Simulation summary

monoclinic Bi2HgInSb2 in Pm, monoclinic
functional: DFT (PBEsol)
near-Fermi-level density of states (DOS, window half-width ≈ 0.2 eV): 0.491 states/eV per atom
modulus of rigidity (Hill average): 12.25 GPa
VRH Young's modulus: 33.51 GPa
isotropic Poisson ratio (VRH): 0.367
speed of sound (longitudinal, polycrystalline): 2.519 km s⁻¹
transverse acoustic velocity v_T in polycrystalline form: 1.153 km s⁻¹

hexagonal CuInCa2P2 in P-6m2, hexagonal
functional: PBEsol+D3
near-Fermi-level density of states (DOS, window half-width ≈ 0.2 eV): 0.471 states/eV per atom